[DFT (r2SCAN)] CrFe₃Ir₁₂ (P4/mmm, #123): slope of ln(magnetic moment) vs. ln(volume) = 1.31, B = 305 GPa
[DFT (r2SCAN)] Ti₈ZnBi₂ (C2/m, #12): slope of ln(magnetic moment) vs. ln(volume) = 2.24, B = 97.1 GPa
[DFT (r2SCAN)] Ti2Ni3Si (P63/mmc): slope of ln(magnetic moment) vs. ln(volume) = 2.01, B = 197 GPa